Calculated properties

compound, symmetry, case, method, remark, result
Ni2PdSe4, "Fd-3m, No. 227", -, DFT (r2SCAN), -, local magnetic moment on Ni 0.27 μ_B; local magnetic moment on Pd -0.06 μ_B
Ca2Pd2Al, Fdd2, -, DFT (r2SCAN), -, real part of the dielectric constant at a wavelength of 633 nm -10; imaginary part of the dielectric function at 633 nm 9.8
Zr6Rh7Al16, Fm-3m, -, DFT (r2SCAN), has imaginary modes, most negative vibrational frequency of the lattice -37 cm⁻¹; phonon cut-off frequency ν_max 396 cm⁻¹
CaSi6N8, "Imm2, No. 44", -, DD-r²SCANH, -, theoretical Eg 5.38 eV
C4H6O2S2, "P-1, No. 2", -, r²SCAN+rVV10, -, average C Bader charge 0.38 e; average H Bader charge 0.18 e; average O Bader charge -1.24 e; average S Bader charge -0.06 e
AgGa(SeO4)2, "C2/m, No. 12", at 300 K, DFT (r2SCAN), -, lattice contribution to the thermal conductivity 1.2 W m⁻¹ K⁻¹; lattice contribution to thermal conductivity in the isotopically pure limit 1.2 W m⁻¹ K⁻¹; polycrystalline lattice thermal conductivity (100 nm grain size) 1.2 W m⁻¹ K⁻¹; thermal diffusivity α (lattice only) 0.54 mm²/s; CV 2.31 MJ/(m³ K)
La2VZnN, "P4/mmm, No. 123", -, DFT (r2SCAN), -, zz component of the N electric-field-gradient tensor in its principal axis system -3.85 ×10²¹ V/m²; η of the EFG at N 0.00; size of the N NMR quadrupolar coupling CQ 1.90 MHz; max. NQR freq. (N) 1.43 MHz
BN (boron nitride), "P-6m2, No. 187", at 300 K, r²SCAN+rVV10, -, cubic-to-harmonic force ratio in percent at classical thermal displacements 9; percentage contribution of four-phonon processes to the scattering of heat-carrying phonons 10; coherence contribution to lattice thermal conductivity in percent 0.00
Sr2Pd4InGa3, P-4m2, -, DFT (r2SCAN), -, perceptual lightness L* 87; a* -3; CIELAB b* 13; C* 13
Cd2Ga2Te5, C2, -, DD-r²SCANH with spin-orbit coupling, -, "bandgap difference (lowest direct − fundamental, DD-r2SCANH) 0.00 eV"
Fr3Lu(PO4)2, P-3m1, "Fr vacancy, site 2d at 1/3 2/3 0.23", r²SCAN with HSE06 band edges, further charges may be stable, "zero-phonon transition energy for electron capture by the q = 0 defect 4.76 eV; lattice relaxation energy for electron capture by the 0 charge state 1.33 eV; mean phonon energy of the q → q − 1 electron-capture transition with q = 0 72 meV; lower-bound Huang-Rhys factor for capture of an electron by the defect with charge 0 18.6; configuration-coordinate crossing-point barrier for electron capture by the 0 charge state 2.20 eV; free-to-bound emission peak (radiative electron capture, initial q = 0) 3.43 eV"
PdAsO4, "I41md, No. 109", "(110) facet, 6.9 Å film", PBEsol+DMFT, -, max. long-lived d moment (PM state) 0.637 μ_B; maximum instantaneous local moment of a d shell 1.211 μ_B; QP mass enhancement 3.081
Mg2ZnS3, "Cc, No. 9", -, "derived from AMSET without the carriers' screening of phonons (r²SCAN's bands fitted to HSE06's, with spin-orbit coupling), and from the phonons' Boltzmann equation (r²SCAN+rVV10)", -, "ZT_max (p-type, T = 600 K, κph scaled from 300 K) 0.097"
Sc2PdCuIn4, "Amm2, No. 38", -, DFT (r2SCAN), -, electronic DOS at the Fermi energy 0.36 per eV per atom
CaTi2O5, "Pbam, No. 55", -, DFT (r2SCAN), -, mean phonon frequency ⟨ω⟩ for Ca atoms 198 cm⁻¹; mean phonon frequency ⟨ω⟩ for Ti atoms 325 cm⁻¹; mean phonon frequency ⟨ω⟩ for O atoms 434 cm⁻¹
Amm2 BaTiO3(100) on I-42d CaGeN2(001), -, -, r²SCAN+rVV10, -, shortest nearest-neighbour distance across the interface 1.82 angstrom
La2HfO5, "C2/c, No. 15", at 300 K, DFT (r2SCAN), -, median phonon mean free path for heat conduction 20 nm; thermal-conductivity-weighted median phonon group velocity 2.7 km s⁻¹; median heat-carrier lifetime 6.5 ps
GdBi2O4Cl, "P4/mmm, No. 123", "(001) facet, outermost layer half a plane of Cl, subsurface Bi", DFT (r2SCAN), -, outward relaxation of surface Cl atoms relative to the slab center -0.34 angstrom
spinel cadmium chromium sulfide, -, at 300 K, DFT (r2SCAN), -, lattice contribution to the thermal conductivity 13 W m⁻¹ K⁻¹; lattice contribution to thermal conductivity in the isotopically pure limit 13 W m⁻¹ K⁻¹; polycrystalline lattice thermal conductivity (100 nm grain size) 6.3 W m⁻¹ K⁻¹; thermal diffusivity α (lattice only) 6.9 mm²/s; CV 1.89 MJ/(m³ K); heat-capacity-weighted relative anharmonic linewidth (% of phonon frequency) 0.59
Sc3IrGaAl2Ge2, "Amm2, No. 38", -, rSCAN, doubtful: it includes the strain energy of another functional's geometry, heat of formation -0.94 eV per atom
Lu3Y13O24, "P1, No. 1", -, DFT (r2SCAN), signs depend on the cell's orientation, r11 (ionic) 0.07 pm/V; r23 (ionic) 0.05 pm/V; r43 (ionic) -0.03 pm/V; r32 (ionic) -0.03 pm/V; r33 (ionic) 0.04 pm/V; r62 (ionic) -0.01 pm/V
RbAgMgCl4, "I4mm, No. 107", -, optB88-vdW, -, electron band mass 0.54 m_e
Ni2TiO4, Fd-3m, -, "harmonic phonons (r²SCAN, with PBEsol+U's Born charges)", -, "lowest optical phonon frequency ω_opt(Γ) in r2SCAN (< 0 if imaginary) 162 cm⁻¹; r2SCAN frequency of the highest-lying Γ phonon before the LO-TO correction 749 cm⁻¹; minimum r2SCAN phonon frequency at cell-doubling zone-boundary points (negative if imaginary) 112 cm⁻¹; r2SCAN imaginary soft-mode frequency (most negative value, 0 if none) 0 cm⁻¹; highest phonon frequency calculated with r2SCAN 778 cm⁻¹; phonon DOS centroid (r2SCAN) 365 cm⁻¹"
Ca2MnInO5, "P21, No. 4", -, DFT (r2SCAN), -, avg. spin mag. moment per Mn (own + induced) 3.91 μ_B